Computed values

compound	symmetry	system	method	remark	result
amorphous germanium-tellurium-selenium (39 at.% Ge, 21 at.% Te and 40 at.% Se)	-	-	r2SCAN+rVV10	a learned potential made the glass	material density 4.76 g/cm³
ordered Mg0.5Cd0.5S	C2/m, No. 12	-	r²SCAN	-	stiffness matrix element C46 1.0 GPa
Ba3Fe2IrO9 (barium iron iridium oxide)	P-3m1, No. 164	-	HSE06	-	theoretical VBM–CBM gap 1.8 eV
RbCuAlF6 (rubidium copper aluminum fluoride)	Pnma, No. 62	-	r2SCAN+U	-	convex hull distance ΔE_hull 0.0 meV atom⁻¹; D_calc 4.04 g/cm³
P21/c Ba3P14(010) on P42/mnm SnO2(110)	-	-	r2SCAN+rVV10	-	interfacial work of separation 1.26 J m-2; minimum interfacial distance 2.51 Å; interfacial dipole shift -1.13 eV
Cu5 S7 Si2	P1, No. 1	Ni substituting for Cu (site 3 of 3), sublattice concentration 1/10	GGA-PBEsol	-	average DOS within approximately ±0.4 eV of the Fermi level 0.411 states/eV per atom; spin polarization ratio near the Fermi energy -12.71 %; M_tot per cell 1.715 μ_B; largest on-site spin moment 0.784 μ_B
monoclinic InSe	-	interstitial H atom, defect formation energy minimized over growth conditions	r2SCAN+rVV10 with HSE06 band edges	-	defect formation enthalpy with the Fermi energy at midgap 1.81 eV
Ba2Pd3P3 (barium palladium phosphide)	Immm, No. 71	-	r²SCAN	-	Ba 5d PDOS at E_F (states/eV/Ba atom) 0.20; Pd 4d PDOS at E_F (states/eV/Pd atom) 0.25; P 3p PDOS at E_F (states/eV/P atom) 0.37
Ruddlesden–Popper Sr3Ti2O7	-	vanadium substituting for Ti	r2SCAN, against HSE06's band edges	-	donor level below the CBM 1.15 eV; acceptor level position above E_v 2.93 eV; energy separation between the deepest defect level and the nearest band edge 1.15 eV
Na4 Ni1 O6 Te1	P-1, No. 2	at T = 300 K	r2SCAN+U	-	phononic part of the thermal conductivity for heat flow along the crystallographic a axis 3.2 W/mK; lattice thermal conductivity along the b axis 2.2 W/mK; κ_L,c 2.5 W/mK
(11-20) ordered MgSe0.5Te0.5 surface	R3m, No. 160	film thickness 6.6 Å	TASK	-	surface electron affinity (EA) 2.1 eV
Ba2Pd2Ga	R-3m	-	r2SCAN+rVV10	-	per-atom electron population of the occupied Ba(5p) states 6.0; band center ε_5p − E_F of occupied Ba states -14.30 eV; per-atom electron population of the occupied Pd(4d) states 9.4; band center ε_4d − E_F of occupied Pd states -3.23 eV; per-atom electron population of the occupied Ga(4s) states 1.4; band center ε_4s − E_F of occupied Ga states -6.55 eV
Ga0.9In0.1TaO4	P2/c	random alloy	HSE06	-	band gap from the valence band maximum to the conduction band edge near k = (0.29, 0.49, 0.35) 5.37 eV; energy gap to the conduction band edge at the zone-boundary point k = (0, 0.5, 0) 5.58 eV
Ca1 O5 Si1 V1	C2/c, No. 15	-	r2SCAN+U	-	rigidity modulus 73.8 GPa; modulus of elasticity 189 GPa; Poisson's ratio 0.28; D_calc 3.68 g/cm³; B 137 GPa; elastic anisotropy (universal index) 1.6
KTl2YBr6	R3	-	r2SCAN+rVV10	-	average electron effective mass 1.90 m₀
K2 Pa1 Sb2 Se6	C2/m, No. 12	-	r2SCAN+rVV10 shifted to the HSE06 gap	-	RI (λ = 589 nm, ⊥ ab plane) 2.51; RI at 589 nm (vibration direction 29° from a) 3.00; index of refraction at 589 nm along a principal axis tilted 29° from b 3.01